DFT results

According to r2SCAN, CuHgSeCl [Pbam] has a conduction-band effective mass of 0.37 m0. At the MS0 level, AsCa2MgSb [Cmc2_1, No. 36] shows a conduction-band effective mass of 0.33 m0. According to optPBE-vdW, AsBi3Se3Te3 [R3m, No. 160] has a conduction-band effective mass of 0.10 m0. At the HSE06 level, BiInO8Ta2 [I-4, No. 82] (remark: doubtful) shows a conduction-band effective mass of 0.99 m0. According to r2SCAN, BaEr2O5Zn [Pnma, No. 62] has a conduction-band effective mass of 0.90 m0. According to r²SCAN+U, Rb2NiPd3F12 [C2] has a conduction-band effective mass of 9.40 m0. According to WC, PbCd4Se5 [I-4] has a conduction-band effective mass of 2.46 m0. At the r2SCAN level, BLiO8S2 [Pc, No. 7] shows a conduction-band effective mass of 0.68 m0. At the r²SCAN+rVV10 level, C14H12Ag2N8S2 [Aea2, No. 41] shows a conduction-band effective mass of 4.20 m0. According to HLE16, C2H6N10O2 [P-1, No. 2] (at 1.5 GPa) (remark: doubtful) has a conduction-band effective mass of 4.18 m0. According to HSE06, As3CsMgZn3 [Pmm2, No. 25] has a conduction-band effective mass of 0.22 m0. According to r2SCAN, Ba2HO6Te [P1, No. 1] has a conduction-band effective mass of 18.00 m0. At the r²SCAN+rVV10 level, As2Cl3Hg3Tl [Pbcm, No. 57] shows a conduction-band effective mass of 0.35 m0. According to r²SCAN+rVV10, BrHfI5Tl2 [I4mm, No. 107] has a conduction-band effective mass of 1.00 m0. According to PBEsol+D3(BJ), BiCl6MgRb [P312, No. 149] (remark: doubtful: it relaxed to a cell whose proportions differ from the given one's by over 8%) has a conduction-band effective mass of 1.31 m0. According to r²SCAN+U, BaCo4DyO7 [Cmc2_1, No. 36] has a conduction-band effective mass of 16.00 m0.